Computed values

Hg1 S3 Te1 Zn3 (R3m), uniaxial strain ε = +0.8% along [1-100]
functional: PET-MAD-S 1.6+D3(BJ) (machine-learned potential)
softest optical mode frequency at q = 0 (negative if unstable): 16.49 cm-1